With r2SCAN meta-GGA, we obtain for copper(I) sulfide [R-3m, rhombohedral] an EFG Vzz (S) of 0.98 ×10²¹ V/m², a S quadrupolar asymmetry parameter ηQ of 0.00, a S quadrupolar coupling constant CQ (absolute value) of 1.64 MHz and a highest NQR transition frequency for S of 0.819 MHz. With r2SCAN meta-GGA, we obtain for Cr3N [C222_1, orthorhombic] an EFG Vzz (N) of -1.08 ×10²¹ V/m², a N quadrupolar asymmetry parameter ηQ of 0.24, a N quadrupolar coupling constant CQ (absolute value) of 0.532 MHz and a highest NQR transition frequency for N of 0.430 MHz. Calculations on Co(H2SeO3)2Cl2·2H2O [P21/c] with r²SCAN+U+rVV10 yield an EFG Vzz (Co) of -11.3 ×10²¹ V/m², a Co quadrupolar asymmetry parameter ηQ of 0.60, a Co quadrupolar coupling constant CQ (absolute value) of 115 MHz, a highest NQR transition frequency for Co of 23.7 MHz, an EFG Vzz (Se) of -35.5 ×10²¹ V/m² and a Se quadrupolar asymmetry parameter ηQ of 0.24. With r²SCAN+U, we obtain for KFe(SO4)2·H2O [P21/m] an EFG Vzz (H) of 3.62 ×10²¹ V/m², a H quadrupolar asymmetry parameter ηQ of 0.10, a H quadrupolar coupling constant CQ (absolute value) of 0.250 MHz and a highest NQR transition frequency for H of 0.194 MHz.